First-principles data

With r2SCAN + SOC, we obtain for NaMoO6I (space group P2_1, no. 4) a spin splitting ΔEVB of 0.00 meV and a spin splitting of the conduction band of 110 meV. Calculations on Er3Ni6Al2 (space group Im-3m) with DFT (r2SCAN) yield a superconducting Tc at mu* = 0.10 in the absence of 4f moments of 0.17 K and a superconducting Tc at mu* = 0.16 in the absence of 4f moments of 0.00 K. With hybrid DFT (HSE06), we obtain for a substitutional N impurity at the O site (N_O) in orthorhombic AlYO3 (crystallographic site 8d, x/a = 0.21, y/b = 0.54, z/c = 0.71) (remark: further charges may be stable) a free-to-bound emission linewidth at 300 K (electron capture in charge state 0) of 0.72 eV. Calculations on Mg2ZnAl2 (space group C2/c) with DFT (r2SCAN) yield an absorptive part of the interband relative permittivity at 0.5 eV of 124, an absorptive part of the interband relative permittivity at 0.75 eV of 101, an absorptive part of the interband relative permittivity at 1 eV of 87, an absorptive part of the interband relative permittivity at 1.25 eV of 62, an absorptive part of the interband relative permittivity at 1.5 eV of 44 and an absorptive part of the interband relative permittivity at 2 eV of 29. Calculations on the (110) surface of CdSiN2 (space group I-42d) (ending in N over CdSi, from the bulk band edges) with DFT (r2SCAN) yield a surface electron affinity (EA) of 3.76 eV. Calculations on hole transport in ZnAg2GeTe4 (space group I-4, no. 82) with r2SCAN + SOC (remark: The undoped crystal's own electrons and holes change the coefficient by 10 μV/K or more up to 10¹⁹ per cm³ at 600 K and up to 10¹⁹ at 900 K, and the second set's often at heavier doping and lower temperature too. Those values, of which some even have their sign reversed, hang on the gap, and on giving electrons and holes the same relaxation time. r2SCAN usually makes a gap too narrow. HSE06 gives these bands a gap of 0.72 eV) yield a largest ratio of power factor to scattering time at 300 K of 4.9 ×10¹⁰ W/(m K² s), a largest ratio of power factor to scattering time at 600 K of 16 ×10¹⁰ W/(m K² s) and a largest ratio of power factor to scattering time at 900 K of 30 ×10¹⁰ W/(m K² s). With r2SCAN+rVV10, we obtain for PaAc2KSe6 (space group R3, no. 146) a mean K Bader volume of 21.1 Å^3, a mean Ac Bader volume of 27.4 Å^3, a mean Pa Bader volume of 20.2 Å^3 and a mean Se Bader volume of 40.9 Å^3. Calculations on TiH2Te2 (space group C2/m, no. 12) with r2SCAN+rVV10 yield a 5p-projected electron count per Te site in the occupied bands of 4.4 and a centroid of the occupied Te 5p PDOS (EF = 0) of -2.71 eV. With hybrid DFT (HSE06), we obtain for the (10-10) surface of ZrTaAlC (space group P63mc) (5.5 Å film) (remark: doubtful: it includes the strain energy of another functional's geometry) a specific surface energy of 2.60 J m⁻². With r2SCAN+rVV10, we obtain for LuSBr (space group Pmmn, no. 59) a hydrostatic pressure coefficient of the energy gap of -99.1 meV/GPa, a theoretical derivative of the band gap with respect to ln V of 1.84 eV, a theoretical direct band gap deformation potential ∂Eg,dir/∂ln V of 1.84 eV and a modulus of hydrostatic compression of 18.5 GPa. With DFT (r2SCAN), we obtain for Pd2CaSr2 (space group P4/mbm, no. 127) an electric field gradient (EFG) Vzz at strontium nuclei of 4.60 ×10²¹ V/m², a (Vxx − Vyy)/Vzz at the Sr site of 0.47, a magnitude of e²qQ/h at the Sr site of 33.9 MHz, a max. NQR freq. (Sr) of 5.55 MHz, an electric field gradient (EFG) Vzz at calcium nuclei of 2.11 ×10²¹ V/m² and a (Vxx − Vyy)/Vzz at the Ca site of 0.00. With optB88-vdW, we obtain for HgZnO2 (space group R-3m) (-2.4% biaxial strain in the (10-10) plane, other dimensions held) a theoretical band gap of 1.01 eV. Calculations on InZn3Au4Ba2 (space group P-4m2, no. 115) with DFT (r2SCAN) yield an absorptive part of the interband relative permittivity at 0.5 eV of 78, an absorptive part of the interband relative permittivity at 0.75 eV of 56, an absorptive part of the interband relative permittivity at 1 eV of 39, an absorptive part of the interband relative permittivity at 1.25 eV of 25, an absorptive part of the interband relative permittivity at 1.5 eV of 26 and an absorptive part of the interband relative permittivity at 2 eV of 17. With r2SCAN+rVV10, we obtain for Th3BSe2 (space group C2/m, no. 12) a 4p-projected electron count per Se site in the occupied bands of 4.3 and a centroid of the occupied Se 4p PDOS (EF = 0) of -4.63 eV. Calculations on AlIn2Pt3Zr3 (space group Amm2, no. 38) with DFT (r2SCAN) (remark: metallic, and in good metals electrons carry most of the heat) yield a Pugh's ratio B/G of 2.14, a longitudinal acoustic velocity of 4.75 km/s, a S-wave velocity VS of 2.55 km/s, a Debye velocity of 2.84 km/s, a Debye temperature of 317 K and a glass limit of κ_lat of 0.77 W m⁻¹ K⁻¹. Calculations on Ca2Ta2O7 (space group Fd-3m) (-4.5% uniaxial strain along [111]) with hybrid DFT (HSE06) yield a theoretical lowest direct bandgap of 3.680 eV, a total energy per atom referenced to zero strain of 24.73 meV/atom and an axial stress under uniaxial loading (tensile positive) of -13.51 GPa. With r2SCAN+rVV10, we obtain for the (11-20) surface of Mg4TeSe3 (space group R3m) (ending in Mg4TeSe3 over Mg4TeSe3) a tensile surface stress τ averaged over in-plane directions of 0.2 N/m. Calculations on Sn2TeS3 (space group R-3m) with hybrid DFT (HSE06) yield a volume per atom of 26.2 Å3/atom. Calculations on AuPtY (space group I4mm, no. 107) with DFT (r2SCAN) yield a R at λ = 450 nm of 40 %, a R at λ = 550 nm of 44 %, a R at λ = 633 nm of 53 % and a R at λ = 650 nm of 54 %. Calculations on Ta6TiHfSi4 (space group Amm2, no. 38) with DFT (r2SCAN) yield a formation energy per atom of -0.65 eV/atom. Calculations on VSeCl (space group C2/m, no. 12) with r2SCAN+rVV10 yield a convex hull distance ΔE_hull of 0.0 meV/atom, an E_coh of 4.31 eV/atom and a density of 4.26 g/cm3. Calculations on Pd3PtTe8 (space group P-3m1, no. 164) with r2SCAN+rVV10 yield a DOS near EF (about ±0.4 eV) of 0.431 states/eV per atom. Calculations on Ir2Ni4Ca (space group I4/mmm, no. 139) with DFT (r2SCAN) yield a total magnetic moment per atom of 0.00 Bohr magnetons per atom. With DFT (r2SCAN), we obtain for the (210) AlCo3Zn2S8 surface (space group P-43m, no. 215) (spin polarisation off) (remark: may be polar) a specific surface energy of 1.08 J m⁻².